{"compound": "In2PAs", "space_group": "Pm, No. 6", "system": "+1.6% (001) biaxial strain", "method": "r²SCAN", "longest distance from P to its first shell of neighbours [Å]": 2.601, "strain normal to the (001) plane [%]": -0.913}